First-principles data

| Compound | Space group | Method | Result |
|---|---|---|---|
| Sn<sub>2</sub>HgS<sub>3</sub> | I4/mmm, tetragonal | DFT-r2SCAN | conventional cell volume 278.4 Å³; number of formula units Z 2 |
| NaCuS2 | P21/c | r2SCAN+rVV10 | unit cell volume (Z = 4) 313.0 Å³ |
| CdZn4Te5 | I-4m2 | MACE-MPA-0 (machine-learned potential) | conventional cell volume (20 atoms) 622.8 Å³ |
| EuRu<sub>4</sub>Sb<sub>12</sub> | Im-3, cubic | BLYP | unit cell volume 885.7 Å³; number of formula units Z 2 |
| HfAgCu4 | F-43m | MACE-MPA-0 (machine-learned potential) | unit cell volume (Z = 4) 339.2 Å³ |
| Pb<sub>3</sub>CdTe<sub>4</sub> | C2/m, monoclinic | MACE-MPA-0 (machine-learned potential) | volume of the unit cell (Z = 2) 537.5 Å³ |
| tetragonal KO2 | I4/mmm | vdW-DF3-opt2 | unit-cell volume 97.86 Å³; number of atoms in the cell 6 |
| Mo<sub>3</sub>Ir<sub>4</sub>Co | Cmm2, orthorhombic | r2SCAN+rVV10 | unit cell volume (16 atoms) 226.6 Å³ |
| K<sub>2</sub>InGaTe<sub>4</sub> | I-4, tetragonal | DFT-r2SCAN | volume of the conventional unit cell 617.2 Å³; number of formula units Z 2 |
| LiPbOBr | Pnma, orthorhombic | r2SCAN+rVV10 | cell volume (Z = 4) 347.5 Å³ |
| Ag<sub>2</sub>CdSnSSe<sub>3</sub> | Amm2, orthorhombic | DFT-r2SCAN | volume of the conventional unit cell 872.6 Å³; number of formula units Z 4 |
| LaBiAl<sub>2</sub>O<sub>6</sub> | P4<sub>2</sub>/mcm, tetragonal | DFT (LDA) | volume of the unit cell 210.6 Å³; number of atoms in the cell 20; volume per atom 10.53 Å³ |
| TaCoGe | P-43m | MACE-MPA-0 (machine-learned potential) | cell volume V (12 atoms) 193.4 Å³ |
| Ag<sub>2</sub>CuSn | Fm-3m, cubic | SevenNet-0 (machine-learned potential) | cell volume 287.2 Å³; number of atoms in the cell 16 |
| BaCa<sub>2</sub>Bi<sub>3</sub> | Pmmm, orthorhombic | rev-vdW-DF2 | unit-cell volume (6 atoms) 197.8 Å³ |
| Cu<sub>2</sub>ZnPd | Fm-3m, cubic | PET-OMAD-S (machine-learned potential) | volume of the unit cell (16 atoms) 202.6 Å³ |
| CdBe7S5Se3 | P3m1 | SevenNet-0 (machine-learned potential) | unit cell volume (Z = 1) 268.0 Å³ |
| γ-magnesium orthogermanate | - | DFT-r2SCAN | unit-cell volume 561.1 Å³; number of formula units Z 8 |
| MgCu2SiS4 | Pmn21 | PET-OMat-S (machine-learned potential) | conventional cell volume (16 atoms) 303.6 Å³ |
| rock-salt magnesium selenide | - | DFT-PBEsol | volume of the unit cell (Z = 4) 161.8 Å³ |
| half-Heusler LuNiSb | F-43m, cubic | MACE-MPA-0 (machine-learned potential) | cell volume V (Z = 4) 244.9 Å³ |
| barium oxide (BaO) | P-6m2, hexagonal | r2SCAN+rVV10 | unit cell volume 40.38 Å³; number of atoms in the cell 2 |
| Hf<sub>2</sub>Nb<sub>2</sub>In | I4/mmm, tetragonal | r2SCAN+SOC | unit cell volume 202.2 Å³; number of atoms in the cell 10; volume per atom 20.22 Å³ |
| VWO5 | C2/c | DFT-PBEsol | cell volume V 405.4 Å³; number of atoms in the cell 28 |
| NaHf<sub>2</sub>VF<sub>11</sub> | C2/m, monoclinic | DFT-r2SCAN | unit cell volume 428.7 Å³; number of formula units Z 2 |
| KLaBiTaO<sub>6</sub> | P4mm, tetragonal | DFT-PBE | unit cell volume (10 atoms) 165.9 Å³ |
| MgHgZn<sub>2</sub>Te<sub>4</sub> | P-4m2, tetragonal | PET-OMat-S (machine-learned potential) | conventional cell volume 260.1 Å³; number of formula units Z 1 |
| InGaAl2Sb4 | P222 | PET-MAD-S 1.6 (machine-learned potential) | unit cell volume (8 atoms) 196.0 Å³ |
| Pd<sub>2</sub>Al<sub>5</sub> | I4/mmm, tetragonal | DFT-PBEsol | cell volume 212.1 Å³; number of formula units Z 2 |
| La23RuO24(O2)12 | Pm | DFT-r2SCAN | unit cell volume (72 atoms) 1109 Å³; volume per atom 15.40 Å³ |
| corundum (alumina) | - | optB88-vdW | volume of the conventional unit cell (hexagonal axes) 260.4 Å³; number of atoms in the cell 30; volume per atom 8.679 Å³ |
| Ba<sub>2</sub>Cu<sub>3</sub>AgO<sub>4</sub> | C2/m, monoclinic | SevenNet-0 (machine-learned potential) | volume of the unit cell (20 atoms) 354.6 Å³ |